DFT results

BiSe2 (C2/m) was studied in r²SCAN, where its net magnetic moment equals 0.00 μB per atom.